- Li(H2SeO3)(HSeO3) (space group Pc): r2SCAN0 volume of the unit cell 255.4 Å³, number of atoms in the cell 24
- monoclinic Hg6SeSTe4 (space group Cm, No. 8): Stillinger-Weber (force field) unit cell volume (Z = 2) 747.2 Å³
- PbSnSeTe (space group P4/mmm): PET-MAD-S 1.6 (machine-learned potential) volume of the conventional unit cell (Z = 1) 125.6 Å³, volume per atom 31.41 Å³
- tetragonal Sc4Mg5 (space group I4/mmm, No. 139): PBEsol volume of the unit cell (Z = 2) 412.8 Å³
- cubic cesium lead tribromide (space group Pm-3m, No. 221): PBE conventional cell volume (Z = 1) 217.0 Å³, volume per atom 43.41 Å³
- MnP-type palladium monogermanide (space group Pnma, No. 62): r2SCAN unit-cell volume (Z = 4) 129.1 Å³
- HfNi5 (space group F-43m): r2SCAN unit cell volume 289.9 Å³, number of atoms in the cell 24
- tetragonal NiTeO4 (space group I4_1md, No. 109): PBE+U volume of the conventional unit cell 276.5 Å³, number of atoms in the cell 24
- hexagonal CuBaSb (space group P6_3/mmc, No. 194): r2SCAN+D3(BJ) cell volume 171.6 Å³, number of atoms in the cell 6
- TaTi3Si4 (space group Pmmm): LDA unit cell volume (8 atoms) 113.7 Å³
- tetragonal GeSb2Se4 (space group I-4m2, No. 119): PBE cell volume 372.2 Å³, number of formula units Z 2, volume per atom 26.59 Å³
- tetragonal ZnLaSi (space group I4_1md, No. 109): r2SCAN+D3(BJ)-ATM+SOC unit-cell volume (Z = 4) 266.4 Å³
- cubic SnCoMn2 (space group F-43m, No. 216): PBEsol (remark: doubtful) conventional cell volume 207.2 Å³, number of formula units Z 4
- zinc-blende gallium(III) nitride (space group F-43m, No. 216): PBE+D3(BJ) volume of the unit cell 92.21 Å³, number of formula units Z 4, volume per atom 11.53 Å³
- monoclinic Te2SeSO8 (space group Cm, No. 8): PET-OMat-S (machine-learned potential) unit cell volume 391.8 Å³, number of atoms in the cell 24
- Ta3PdZn2 (space group P4/mmm): r2SCAN+D3(BJ)-ATM unit cell volume 95.72 Å³, number of atoms in the cell 6